Compound, Space group, Theory, Result
ordered Ba0.05Sr0.75Ca0.2, "P4/mmm, No. 123", DFT (r2SCAN), volume per atom 55 Å³ per atom
CrPtPd6, "P4/mmm, No. 123", DFT (PBEsol), compression modulus 204 GPa